Q: What does r2SCAN meta-GGA give for La₂Au₅Ge₃ (space group No. 72)?
A: The net magnetisation per formula unit is 0.00 μB.

Task: estimate the r²SCAN+rVV10 result for CdCl2-type cobalt(II) chloride (remark: other calculations of this phase find no net moment).
Answer: net magnetisation per formula unit 3.0 μB

Task: estimate the r2SCAN meta-GGA result for InWO4F (space group C2/c).
Answer: net magnetisation per formula unit 0.00 μB

Task: estimate the r²SCAN+rVV10 result for zinc diarsenide (ZnAs₂) (space group No. 98).
Answer: net magnetisation per formula unit 0.00 μB

Task: estimate the r2SCAN meta-GGA result for LiPbNp2O8 (space group C2/m).
Answer: net magnetisation per formula unit 1.00 μB

Task: estimate the r²SCAN+rVV10 result for K₂Ag (space group No. 194).
Answer: net magnetisation per formula unit 0.00 μB

Q: What does GGA-PBE give for Sr₂ZrMnO₆ (space group No. 123) (remark: not the ground state)?
A: The net magnetisation per formula unit is 3.0 μB.

Q: What does r2SCAN meta-GGA give for Cs₂AgF₆ (space group No. 139)?
A: The net magnetisation per formula unit is 0.00 μB.

Q: What does GGA-PBEsol give for CsGdO₂ (space group No. 194) (remark: other calculations of this phase find no net moment)?
A: The net magnetisation per formula unit is 7.0 μB.

Q: What does GGA-PBEsol give for Ag3UO4 (space group I4/mmm) (remark: another spin order may be lower)?
A: The net magnetisation per formula unit is 0.72 μB.

Task: estimate the r2SCAN meta-GGA result for PrAgGa (space group No. 44) (remark: 4f moments left out).
Answer: net magnetisation per formula unit 0.00 μB

Task: estimate the HSEsol result for CoTiO3 (space group R-3) (remark: in its own antiferromagnetic order).
Answer: net magnetisation per formula unit 0.00 μB

Task: estimate the r²SCAN+rVV10 result for schafarzikite-type MgSb₂O₄.
Answer: net magnetisation per formula unit 0.00 μB

Task: estimate the r2SCAN meta-GGA result for bismuth platinate (Bi₂Pt₂O₇) (space group No. 227).
Answer: net magnetisation per formula unit 0.00 μB

Q: What does r²SCAN+U give for gillespite I (BaFeSi₄O₁₀)?
A: The net magnetisation per formula unit is 4.0 μB.

Q: What does B3LYP give for Al₅O₆(BO₃) (space group No. 36)?
A: The net magnetisation per formula unit is 0.00 μB.

Q: What does r²SCAN+rVV10 give for Au₂SnMoS₆ (space group No. 11)?
A: The net magnetisation per formula unit is 0.00 μB.

Q: What does optB86b-vdW give for Ge₂SeS (space group No. 11)?
A: The net magnetisation per formula unit is 0.00 μB.

Task: estimate the r2SCAN meta-GGA result for TbAuIn2 (space group Cmcm) (remark: 4f moments left out).
Answer: net magnetisation per formula unit 0.00 μB

Task: estimate the PBEsol+SOC result for Ni5Co2Sn (space group I4/mmm) (remark: another spin order may be lower).
Answer: net magnetisation per formula unit 5.06 μB

Q: What does r²SCAN+U give for LiMg6CrO8 (space group P4/mmm)?
A: The net magnetisation per formula unit is 0.00 μB.

Task: estimate the GGA-PBE result for Fe₃CoNi₈ (space group No. 10) (remark: another spin order may be lower).
Answer: net magnetisation per formula unit 15.28 μB

Q: What does r²SCAN+SOC give for NiCrF6 (space group R-3)?
A: The net magnetisation per formula unit is 0.00 μB.

Q: What does optB86b-vdW give for ScSe₃ (space group No. 11)?
A: The net magnetisation per formula unit is 0.00 μB.

Task: estimate the r2SCAN meta-GGA result for Li₃SrAlO₄ (space group No. 2).
Answer: net magnetisation per formula unit 0.00 μB

Q: What does r2SCAN meta-GGA give for MnGeSi₂N₅ (space group No. 11)?
A: The net magnetisation per formula unit is 0.00 μB.

Task: estimate the r2SCAN meta-GGA result for SrPbIn2Ge8N14 (space group P-4).
Answer: net magnetisation per formula unit 0.00 μB

Q: What does r2SCAN meta-GGA give for CdOsO₄ (space group No. 65)?
A: The net magnetisation per formula unit is 0.00 μB.

Q: What does r2SCAN meta-GGA give for W₅RuOsIr₅ (space group No. 10)?
A: The net magnetisation per formula unit is 0.00 μB.

Task: estimate the LDA+U result for AmBr3 (space group P63/m) (remark: another spin order may be lower).
Answer: net magnetisation per formula unit 6.0 μB

Q: What does r2SCAN meta-GGA give for CrRuP (space group No. 62)?
A: The net magnetisation per formula unit is 0.00 μB.

Q: What does r²SCAN+rVV10 give for LiNiSbO₄ (space group No. 91)?
A: The net magnetisation per formula unit is 0.00 μB.